Simulation summary

BBe2CuS4 (space group Pmn21), temperature: 300, carriers: holes, doping: 19; r²SCAN; hole mobility μ_h at 300 K along the second-highest-mobility axis (AMSET) 55 cm²/(V s); relative contribution of polar optical phonons to hole scattering in the pure crystal at 300 K 82 %; polar optical phonon scattering rate of holes in the pure crystal at 300 K 14.9 per ps; AMSET-calculated mobility at 300 K for a hole concentration of 10¹⁹ cm⁻³ 17 cm²/(V s); electrical conductivity σ computed with AMSET for 10¹⁹ cm⁻³ hole doping at 300 K 28 S/cm; hole deformation potential 1.9 eV